Simulation summary

Calculations on Gd2ZnBi2 in Ibam with PBE+U yield a maximum spin magnetic moment on a single atom of 6.980 μB.